At the WC level, PbCd₃Te₄ in Cm shows a calculated band-gap energy of 0.64 eV. At the r²SCAN+rVV10 level, Ba₂Sn₃S₈ in C2/m shows an electron effective mass of 0.37 m_e. According to r²SCAN+rVV10, silver(II) fluoride (AgF₂) in Cmce has a mean Ag Bader volume of 15.2 Å3 and a mean F Bader volume of 12.8 Å3. According to r²SCAN+SOC, electron transport in LiCaAlN₂ in P2₁/c has a peak τ-scaled power factor σS²/τ at 300 K of 16 ×10¹⁰ W/(m K² s), a peak τ-scaled power factor σS²/τ at 600 K of 42 ×10¹⁰ W/(m K² s) and a peak τ-scaled power factor σS²/τ at 900 K of 66 ×10¹⁰ W/(m K² s). According to r2SCAN, Nb₂VIn in P4/mmm has a zz component of the Nb electric-field-gradient tensor in its principal axis system of -0.66 ×10²¹ V/m², an asymmetry parameter of the electric field gradient at Nb of 0.00, a Nb quadrupolar coupling magnitude of 5.11 MHz, a Nb NQR frequency ν_NQR (highest line) of 0.852 MHz, a zz component of the V electric-field-gradient tensor in its principal axis system of 4.63 ×10²¹ V/m² and an asymmetry parameter of the electric field gradient at V of 0.00. At the r²SCAN+rVV10 with HSE06 band edges level, the PtTeSe/ZrSeS vdW heterojunction (remark: this method failed a lab check: barrier for holes) shows a valence band offset (ZrSeS relative to PtTeSe) of -0.556 eV. According to r²SCAN+rVV10, C₆H₁₀N₄O₄ in P1̄ has a mean C Bader volume of 6.9 Å3, a mean H Bader volume of 4.5 Å3, a mean O Bader volume of 16.0 Å3 and a mean N Bader volume of 13.1 Å3. According to r²SCAN+U, Ca₃Fe₂O₇ in Cmc2₁ has a 3d-projected local density of states at the Fermi level per eV per calcium atom of 0.007, a 3d-projected local density of states at the Fermi level per eV per iron atom of 0.13 and a 2p-projected local density of states at the Fermi level per eV per oxygen atom of 0.12. At the HSE06 level, Ca3Rh2Pd2As4 in P-3m1 shows a calculated band-gap energy of 0.00 eV. According to r²SCAN+rVV10, Ca₉Zr₅Sn₄N₁₈ in C2/m has a magnetic moment of 0.00 μB per atom. At the r²SCAN+U level, La₂CrSbO₇ in Imma shows a Sb quadrupolar coupling magnitude of 153 MHz and a Sb NQR frequency ν_NQR (highest line) of 45.6 MHz. At the r2SCAN level, Na₃RhH₄ in Cmcm shows an energy separation between the two highest valence bands of 0.00 eV. According to BLYP, antifluorite dimagnesium carbide (+3% equibiaxial strain in (001)) (remark: doubtful) has an ε∞ (isotropic average) of 9.253 and a mean long-wavelength refractive index of 3.042. According to r²SCAN+rVV10, Ca6S5 in C2/m (at 600 K) has a κph ∥ a of 5.6 W m-1 K-1, a b-axis lattice thermal conductivity of 5.3 W m-1 K-1 and a κ_lat (c axis) of 5.7 W m-1 K-1. At the r2SCAN level, HfFeAl in Cmcm shows a formation energy ΔEcp relative to the most competing phases of 7 meV/atom, an energy of cohesion of 5.27 eV/atom and a DOS(EF) of 0.40 per eV per atom. According to r²SCAN+rVV10, P63/mmc C(0001) on R-3m Bi2Se3(0001) (remark: this method failed a lab check: work of separation) has a work of interfacial separation of 0.32 J m⁻². At the r2SCAN level, ScInSeS in R3m shows a maximum longitudinal piezoelectric stress coefficient of 3.66 C m⁻², a largest longitudinal piezoelectric modulus d of 68.8 pC/N, a maximum shear piezoelectric charge constant of 53.0 pC/N, a hydrostatic piezoelectric strain coefficient (magnitude) of 88.6 pC/N, a largest longitudinal piezoelectric voltage constant of 95.5 mV m/N and a maximum k_t² of 37.9 %. At the r²SCAN+D3(BJ) level, a sheet of Hf2Ti2SnS10 in C2/m (1 layer) shows an electron effective mass of 0.54 m_e. According to r²SCAN+rVV10, YAgTa₂Te₆ in P3 has a volume of 28.8 Å³ per atom. At the r2SCAN level, Zr₃Co₂Zn₃ in P6̄2m shows a mean Zr Bader volume of 14.6 Å3, a mean Co Bader volume of 17.1 Å3 and a mean Zn Bader volume of 18.4 Å3. According to r²SCAN+rVV10, C₁₀H₂₂Cl₂N₂O₄ in P1̄ has an energy above the convex hull of 153 meV/atom, an energy of cohesion of 4.23 eV/atom and a density of 1.39 g/cm³. According to r2SCAN, the Sb_Sn-F_O complex in cassiterite (tin dioxide) has an association energy (F_O• + Sb_Sn• → (F_O–Sb_Sn)••, energy cost of separating the pair) of -0.63 eV. At the r2SCAN level, CaRh₃Ge₂ in P6/mmm shows a zz component of the Ge electric-field-gradient tensor in its principal axis system of -9.58 ×10²¹ V/m², an asymmetry parameter of the electric field gradient at Ge of 0.00, a Ge quadrupolar coupling magnitude of 45.4 MHz and a Ge NQR frequency ν_NQR (highest line) of 7.57 MHz. At the HSE06 level, Sn₆S₂OTe₃ in C2/m (remark: doubtful: it includes the strain energy of another functional's geometry) shows a formation energy from the elements of -0.28 eV/atom.